TiTe (#109), fixed HfTe cell; SOGGA11; lowest optical phonon at the zone centre (negative if imaginary): 93.61 cm⁻¹
WRuAl₂ (#63); DFT-PBEsol; lowest optical phonon at the zone centre (negative if imaginary): -45.93 cm⁻¹
BaMgPd₂ (#166); DFT-PBEsol; lowest optical phonon at the zone centre (negative if imaginary): 59.99 cm⁻¹
Cd₃Zn₂Se₄Te (#8), external pressure of 4 GPa; hybrid DFT (HSE06); lowest optical phonon at the zone centre (negative if imaginary): 34.02 cm⁻¹
Ir4As4Se3S (R3); DFT-PBEsol; lowest optical phonon at the zone centre (negative if imaginary): 117.8 cm⁻¹; mean electronic relative permittivity: 16.72; long-wavelength refractive index (mean over directions): 4.089
Sc3Mn2Zn (P4/mmm); hybrid DFT (HSE06) (remark: doubtful); lowest optical phonon at the zone centre (negative if imaginary): 107.7 cm⁻¹
Sr₂SiGeO₆ (#4); MACE-MPA-0 (machine-learned potential); lowest optical phonon at the zone centre (negative if imaginary): 48.15 cm⁻¹
TiOsIrAl (#216); PET-OMAD-S (machine-learned potential); lowest optical phonon at the zone centre (negative if imaginary): 180.3 cm⁻¹
Ba₂CrVSO₅ (#107); DFT (r2SCAN) (remark: not the ground state); lowest optical phonon at the zone centre (negative if imaginary): -198.4 cm⁻¹
CaLa₂Zn (#123), -1.6% biaxial strain parallel to (100); hybrid DFT (HSE06); lowest optical phonon at the zone centre (negative if imaginary): 79.15 cm⁻¹
LiLaTe₂ (#166); PET-MAD-S 1.6 (machine-learned potential); lowest optical phonon at the zone centre (negative if imaginary): 88.19 cm⁻¹
Y₂IrAgC (#123); DFT-PBEsol; lowest optical phonon at the zone centre (negative if imaginary): 32.66 cm⁻¹
PtAg₆ (#139); DFT-PBEsol; lowest optical phonon at the zone centre (negative if imaginary): 46.67 cm⁻¹
KLaGeF6 (P3); DFT-PBEsol; lowest optical phonon at the zone centre (negative if imaginary): 33.90 cm⁻¹; mean electronic relative permittivity: 2.703; long-wavelength refractive index (mean over directions): 1.644; birefringence (extraordinary less ordinary index): 0.031
Cu₄MnSe₄ (#121), external pressure of 8 GPa; DFT (r2SCAN); lowest optical phonon at the zone centre (negative if imaginary): 57.70 cm⁻¹
Cd₃ZnSe₃Te (#8), external pressure of 3 GPa; hybrid DFT (HSE06); lowest optical phonon at the zone centre (negative if imaginary): 26.19 cm⁻¹